Crystal; Space group; Method; Separation of the two highest valence bands in the VBM spin channel [eV]
PuK2I4Cl2; C2/m; r²SCAN+rVV10; 0.14
VKCl2F2; Cmmm; r²SCAN+U; 0.00
KBiPdCl6; P312; r²SCAN+rVV10; 0.00
WBrCl3; P-1; r²SCAN+U+rVV10; 0.11